DFT results

Crystal	Space group	Functional	Result
SrLaTe2	P-3m1, no. 164	r²SCAN+rVV10	plasma energy (minimum over polarisation directions) 0.45 eV; median-to-maximum ratio of the plasma frequencies along the three principal axes 1; solar-weighted absorptance of a planar surface 67 %; visible light transmittance of a film 10 nm thick 81 %; −Re(ε)/Im(ε) at a wavelength of 1064 nm 2.45; reflectivity at 1064 nm 73 %
Y5Ni2Te	I4/mcm, no. 140	r2SCAN	density of states at the Fermi level 0.77 per eV per atom